DFT results

* titanium yttrium nitride Ti6Y2N [P-3m1, trigonal], pressurized to 3 GPa: r2SCAN ΔV/V0 -3.423 %
* ordered CuCo2Sn0.75Si0.25 [R-3m, rhombohedral], pressurized to 8 GPa: PBEsol ΔV/V0 -3.619 %
* NiCo6Ag [P4/mmm], at 6 GPa: r2SCAN ΔV/V0 -3.153 %
* CaMgAsCl [R-3m, rhombohedral], pressurized to 3 GPa: HSE06+D3 ΔV/V0 -8.603 %